Computed values

[r2SCAN+rVV10] monoclinic Ba2ZnSbN [#11]: conduction-band effective mass = 0.80 m_e